BAl$_2$As$_3$ (P3m1, trigonal) / DFT-PBE / formation energy: -0.13 eV/atom
strontium iron vanadium oxide (Sr$_2$FeVO$_6$) (Fm$\bar{3}$m, cubic) / DFT (r2SCAN) / formation energy: -2.71 eV/atom
BaN6 (P63/m) / DFT-PBEsol / formation energy: -0.20 eV/atom [measured: BaN6 (P21/m): formation enthalpy = -22.2 kJ/mol (298 K)]
rubidium nickel phosphide (RbNi$_2$P$_2$) (Cmcm, orthorhombic) / r2SCAN+rVV10 / formation energy: -0.59 eV/atom